Simulation summary

1. orthorhombic TaVP₄ [Pmc2₁]: r2SCAN meta-GGA atomic volume 15 Å3/atom
2. α-V2O5 [Pmmn], Mo on V's site: r2SCAN+rVV10 with HSE06 band edges (remark: further charges may be stable) PL band width W(300 K) for hole capture by the 0 state 0.50 eV
3. monoclinic SRO (SrRuO₃) [P2₁/m], (111̄) surface, terminated by O over O, from the bulk band edges: r2SCAN meta-GGA surface ionization potential 4.4 eV
4. monoclinic MgZn₃O₄ [Cm], magnesium antisite on the zinc site (Mg_Zn), Wyckoff position 2a (0.25, 0, 0.91): DD-RSH-CAM (2+/0) transition level above the valence band 0.22 eV, (2+/0) transition level below the conduction band 4.52 eV
5. cubic Rb₃SeF [Pm3̄m]: HSE06 hybrid DFT theoretical direct gap Eg^dir 3.03 eV
6. joegoldsteinite (manganese thiochromite): PBEsol+DMFT at 600 K with a fixed double counting smaller of the magnetic-ion shares of the valence and conduction band edge states in DMFT, taken as 0 when no gap exists or a wide band sets it 37 %
7. rhombohedral CaReF₆ [R3̄m], lattice parameters set to SrReF₆ values: r2SCAN meta-GGA maximum site-projected spin moment 1.816 μ_B
8. monoclinic HfZn₃Al₂Ga [C2/m]: r2SCAN+SOC electronic density of states near the Fermi level (within about 0.4 eV) 0.291 states/eV per atom, mixing energy relative to HfZn₃Ga₃ and HfZn₃Al₃ in the R3̄m structure -4.116 meV/atom
9. ScSiTe3 [P-31m]: r2SCAN with spin–orbit coupling (remark: The undoped crystal's own electrons and holes change the coefficient by 10 μV/K or more up to 10¹⁸ per cm³ at 600 K and up to 10¹⁹ at 900 K, and the second set's often at heavier doping and lower temperature too. Those values hang on the gap, and on giving electrons and holes the same relaxation time. r2SCAN usually makes a gap too narrow. HSE06 gives these bands a gap of 0.97 eV) relaxation-time-normalized electrical conductivity of the undoped crystal at 300 K 2.5e-05 ×10¹⁸ per Ω m s, relaxation-time-normalized electrical conductivity of the undoped crystal at 600 K 0.024 ×10¹⁸ per Ω m s, relaxation-time-normalized electrical conductivity of the undoped crystal at 900 K 0.29 ×10¹⁸ per Ω m s
10. InAsSe3 [C2/m], electrons: r2SCAN with spin–orbit coupling (remark: The undoped crystal's own electrons and holes change the coefficient by 10 μV/K or more up to 10¹⁹ per cm³ at 600 K and up to 10¹⁹ at 900 K, and the second set's often at heavier doping and lower temperature too. Those values hang on the gap, and on giving electrons and holes the same relaxation time. r2SCAN usually makes a gap too narrow. HSE06 gives these bands a gap of 0.87 eV) S at carrier concentration 1e+18 cm⁻³ and T = 900 K -138 uV/K, S at carrier concentration 1e+19 cm⁻³ and T = 900 K -212 uV/K, S at carrier concentration 1e+20 cm⁻³ and T = 900 K -184 uV/K, S at carrier concentration 1e+21 cm⁻³ and T = 900 K -54 uV/K
11. monoclinic Rb₃Pu(AsO₄)₂ [C2/m]: r2SCAN meta-GGA distance to the convex hull 27 meV/atom, cohesive energy 4.55 eV per atom, ρ 5.11 g/cm3, DFT+SOC formation energy -2.112 eV per atom
12. orthorhombic Li₃CuO₂F₂ [Cmmm]: r2SCAN meta-GGA atomic volume 9 Å3/atom
13. Mo₅Ge₃ (110)/Si₂CN₄ (100): r2SCAN+rVV10 minimum interfacial distance 2.20 angstrom, interfacial dipole shift -0.39 eV
14. Sc₃RuAg₂, (110) film, thickness: approx. 9 Å, indexing: ordered cell, substitution: Cd for outermost Ag: HSE12 electronic density of states near the Fermi level (within about 0.2 eV) 0.532 states/eV per atom
15. tetragonal NaLiBeGeSe₄ [I4̄], under uniaxial strain of +1% in the [001] direction, other dimensions fixed: HSE06 hybrid DFT theoretical lowest direct band-gap energy E_dir 3.456 eV, harmonic average of the effective mass of holes over crystal directions 0.611 m_e, strain energy 0.245 meV/atom, axial stress under uniaxial loading (tensile positive) 0.384 GPa
16. I-42d MgGeP2(001) on Pm-3m SrTiO3(100), fit 2: r2SCAN+rVV10 minimum interfacial distance 1.69 angstrom